DFT (r2SCAN) predicts that Ti₂CrAu [P4/mmm] has a mean atoms-in-molecules (AIM) basin volume for Ti of 10.9 Å3, a mean atoms-in-molecules (AIM) basin volume for Cr of 16.7 Å3 and a mean atoms-in-molecules (AIM) basin volume for Au of 23.1 Å3.
r2SCAN+rVV10 gives C₂₆H₂₈O₂S₄ [P-1] a mean atoms-in-molecules (AIM) basin volume for C of 9.4 Å3, a mean atoms-in-molecules (AIM) basin volume for H of 6.5 Å3, a mean atoms-in-molecules (AIM) basin volume for O of 18.6 Å3 and a mean atoms-in-molecules (AIM) basin volume for S of 23.5 Å3.
DFT (r2SCAN) gives La₃ScIn₂ [Cmmm] a mean atoms-in-molecules (AIM) basin volume for La of 27.8 Å3, a mean atoms-in-molecules (AIM) basin volume for Sc of 22.1 Å3 and a mean atoms-in-molecules (AIM) basin volume for In of 39.5 Å3.
DFT (r2SCAN) gives YSc2Ir9 [R-3m] a mean atoms-in-molecules (AIM) basin volume for Y of 14.0 Å3, a mean atoms-in-molecules (AIM) basin volume for Sc of 10.8 Å3 and a mean atoms-in-molecules (AIM) basin volume for Ir of 18.5 Å3.
r2SCAN+U gives Cu[B(OH)4]Cl [P4/n] a mean atoms-in-molecules (AIM) basin volume for Cu of 9.7 Å3, a mean atoms-in-molecules (AIM) basin volume for H of 2.2 Å3, a mean atoms-in-molecules (AIM) basin volume for B of 1.1 Å3, a mean atoms-in-molecules (AIM) basin volume for O of 13.9 Å3 and a mean atoms-in-molecules (AIM) basin volume for Cl of 30.5 Å3.
DFT (r2SCAN) gives Zr₂IrPdCu₂Al₂ [P-4m2] a mean atoms-in-molecules (AIM) basin volume for Zr of 12.9 Å3, a mean atoms-in-molecules (AIM) basin volume for Ir of 27.0 Å3, a mean atoms-in-molecules (AIM) basin volume for Pd of 22.8 Å3, a mean atoms-in-molecules (AIM) basin volume for Cu of 15.5 Å3 and a mean atoms-in-molecules (AIM) basin volume for Al of 9.4 Å3.
DFT (r2SCAN) predicts that TaCo₃B₂ [P6/mmm] has a mean atoms-in-molecules (AIM) basin volume for Ta of 13.0 Å3, a mean atoms-in-molecules (AIM) basin volume for Co of 10.0 Å3 and a mean atoms-in-molecules (AIM) basin volume for B of 7.4 Å3.
r2SCAN+rVV10 predicts that C₁₈H₂₈CuN₆O₁₀ [P-1] has a mean atoms-in-molecules (AIM) basin volume for N of 10.8 Å3, a mean atoms-in-molecules (AIM) basin volume for H of 4.6 Å3, a mean atoms-in-molecules (AIM) basin volume for Cu of 10.3 Å3, a mean atoms-in-molecules (AIM) basin volume for C of 9.4 Å3 and a mean atoms-in-molecules (AIM) basin volume for O of 17.0 Å3.
DFT (r2SCAN) predicts that CrPd₅ [P-62m] has a mean atoms-in-molecules (AIM) basin volume for Cr of 10.8 Å3 and a mean atoms-in-molecules (AIM) basin volume for Pd of 15.7 Å3.
r2SCAN+rVV10 predicts that ordered AlSb₀.₂₅As₀.₇₅ [P-43m] has a mean atoms-in-molecules (AIM) basin volume for Al of 8.0 Å3, a mean atoms-in-molecules (AIM) basin volume for Sb of 45.1 Å3 and a mean atoms-in-molecules (AIM) basin volume for As of 39.1 Å3.
DFT (r2SCAN) predicts that Sr₆CdZr(BO₃)₆ [R-3] has a mean atoms-in-molecules (AIM) basin volume for Sr of 16.6 Å3, a mean atoms-in-molecules (AIM) basin volume for Cd of 14.5 Å3, a mean atoms-in-molecules (AIM) basin volume for Zr of 9.7 Å3, a mean atoms-in-molecules (AIM) basin volume for B of 1.5 Å3 and a mean atoms-in-molecules (AIM) basin volume for O of 15.0 Å3.
DFT (r2SCAN) gives YNiGa₃ [I-4m2] a mean atoms-in-molecules (AIM) basin volume for Y of 16.0 Å3, a mean atoms-in-molecules (AIM) basin volume for Ni of 15.9 Å3 and a mean atoms-in-molecules (AIM) basin volume for Ga of 17.8 Å3.
DFT (r2SCAN) predicts that Ba₂Co₂P₂N [C2/m] has a mean atoms-in-molecules (AIM) basin volume for Ba of 24.9 Å3, a mean atoms-in-molecules (AIM) basin volume for Co of 12.3 Å3, a mean atoms-in-molecules (AIM) basin volume for P of 24.0 Å3 and a mean atoms-in-molecules (AIM) basin volume for N of 13.4 Å3.
DFT (r2SCAN) predicts that Ti2PdPtCu2In2 [P-4m2] has a mean atoms-in-molecules (AIM) basin volume for Ti of 10.5 Å3, a mean atoms-in-molecules (AIM) basin volume for Pd of 20.1 Å3, a mean atoms-in-molecules (AIM) basin volume for Pt of 22.7 Å3, a mean atoms-in-molecules (AIM) basin volume for Cu of 14.6 Å3 and a mean atoms-in-molecules (AIM) basin volume for In of 16.6 Å3.
DFT (r2SCAN) gives YIr₆B₅ [C2/m] a mean atoms-in-molecules (AIM) basin volume for Y of 14.0 Å3, a mean atoms-in-molecules (AIM) basin volume for Ir of 17.5 Å3 and a mean atoms-in-molecules (AIM) basin volume for B of 6.9 Å3.
DFT (r2SCAN) predicts that AcRhPO [P4/nmm] has a mean atoms-in-molecules (AIM) basin volume for Ac of 22.4 Å3, a mean atoms-in-molecules (AIM) basin volume for Rh of 17.8 Å3, a mean atoms-in-molecules (AIM) basin volume for P of 20.6 Å3 and a mean atoms-in-molecules (AIM) basin volume for O of 14.1 Å3.
DFT (r2SCAN) predicts that ErPt₃Al₅ [Pnma] has a mean atoms-in-molecules (AIM) basin volume for Er of 16.2 Å3, a mean atoms-in-molecules (AIM) basin volume for Pt of 34.1 Å3 and a mean atoms-in-molecules (AIM) basin volume for Al of 6.7 Å3.
DFT (r2SCAN) predicts that LiSr₂La₂RuO₈ [Imm2] has a mean atoms-in-molecules (AIM) basin volume for Li of 2.7 Å3, a mean atoms-in-molecules (AIM) basin volume for Sr of 16.1 Å3, a mean atoms-in-molecules (AIM) basin volume for La of 18.3 Å3, a mean atoms-in-molecules (AIM) basin volume for Ru of 9.3 Å3 and a mean atoms-in-molecules (AIM) basin volume for O of 13.5 Å3.
r2SCAN+rVV10 predicts that Ba₂Cd [I4/mmm] has a mean atoms-in-molecules (AIM) basin volume for Ba of 43.0 Å3 and a mean atoms-in-molecules (AIM) basin volume for Cd of 51.9 Å3.
DFT (r2SCAN) predicts that Ba₂SnO₂Se₂ [I4/mmm] has a mean atoms-in-molecules (AIM) basin volume for Ba of 24.1 Å3, a mean atoms-in-molecules (AIM) basin volume for Sn of 13.0 Å3, a mean atoms-in-molecules (AIM) basin volume for O of 14.3 Å3 and a mean atoms-in-molecules (AIM) basin volume for Se of 34.2 Å3.
DFT (r2SCAN) predicts that CaYCuGa [F-43m] has a mean atoms-in-molecules (AIM) basin volume for Ca of 13.8 Å3, a mean atoms-in-molecules (AIM) basin volume for Y of 17.8 Å3, a mean atoms-in-molecules (AIM) basin volume for Cu of 26.0 Å3 and a mean atoms-in-molecules (AIM) basin volume for Ga of 31.5 Å3.
r2SCAN+U gives Ba2YPuO6 [I4/m] a mean atoms-in-molecules (AIM) basin volume for Ba of 23.8 Å3, a mean atoms-in-molecules (AIM) basin volume for Y of 12.1 Å3, a mean atoms-in-molecules (AIM) basin volume for Pu of 14.3 Å3 and a mean atoms-in-molecules (AIM) basin volume for O of 14.8 Å3.
r2SCAN+U predicts that CuTiTeO₆ [C2/c] has a mean atoms-in-molecules (AIM) basin volume for Cu of 10.2 Å3, a mean atoms-in-molecules (AIM) basin volume for Ti of 6.8 Å3, a mean atoms-in-molecules (AIM) basin volume for Te of 8.4 Å3 and a mean atoms-in-molecules (AIM) basin volume for O of 12.7 Å3.
r2SCAN+rVV10 predicts that C₁₈H₂₁N [P-1] has a mean atoms-in-molecules (AIM) basin volume for C of 8.9 Å3, a mean atoms-in-molecules (AIM) basin volume for H of 6.7 Å3 and a mean atoms-in-molecules (AIM) basin volume for N of 24.7 Å3.
r2SCAN+rVV10 gives Ba2Sr5Bi3O2 [I4/mmm] a mean atoms-in-molecules (AIM) basin volume for Ba of 33.5 Å3, a mean atoms-in-molecules (AIM) basin volume for Sr of 20.0 Å3, a mean atoms-in-molecules (AIM) basin volume for Bi of 57.1 Å3 and a mean atoms-in-molecules (AIM) basin volume for O of 17.9 Å3.
r2SCAN+rVV10 predicts that PaI₃Br [C2/m] has a mean atoms-in-molecules (AIM) basin volume for Pa of 22.2 Å3, a mean atoms-in-molecules (AIM) basin volume for I of 50.5 Å3 and a mean atoms-in-molecules (AIM) basin volume for Br of 39.8 Å3.
DFT (r2SCAN) gives HfNi4Ga3 [P4/mmm] a mean atoms-in-molecules (AIM) basin volume for Hf of 12.5 Å3, a mean atoms-in-molecules (AIM) basin volume for Ni of 13.0 Å3 and a mean atoms-in-molecules (AIM) basin volume for Ga of 12.8 Å3.
DFT (r2SCAN) predicts that D03 Fe₃Ni has a mean atoms-in-molecules (AIM) basin volume for Fe of 11.4 Å3 and a mean atoms-in-molecules (AIM) basin volume for Ni of 12.3 Å3.
DFT (r2SCAN) predicts that brannerite CdV₂O₆ has a mean atoms-in-molecules (AIM) basin volume for Cd of 14.0 Å3, a mean atoms-in-molecules (AIM) basin volume for V of 6.6 Å3 and a mean atoms-in-molecules (AIM) basin volume for O of 13.3 Å3.
DFT (r2SCAN) predicts that Nb₂S [C2/m] has a mean atoms-in-molecules (AIM) basin volume for Nb of 15.9 Å3 and a mean atoms-in-molecules (AIM) basin volume for S of 21.2 Å3.
DFT (r2SCAN) gives Zr₂VPd₉ [P4/mmm] a mean atoms-in-molecules (AIM) basin volume for Zr of 12.4 Å3, a mean atoms-in-molecules (AIM) basin volume for V of 10.6 Å3 and a mean atoms-in-molecules (AIM) basin volume for Pd of 16.8 Å3.
r2SCAN+U+rVV10 predicts that CaAg2MnBr6 [R-3] has a mean atoms-in-molecules (AIM) basin volume for Ag of 20.1 Å3, a mean atoms-in-molecules (AIM) basin volume for Ca of 13.6 Å3, a mean atoms-in-molecules (AIM) basin volume for Mn of 12.3 Å3 and a mean atoms-in-molecules (AIM) basin volume for Br of 34.7 Å3.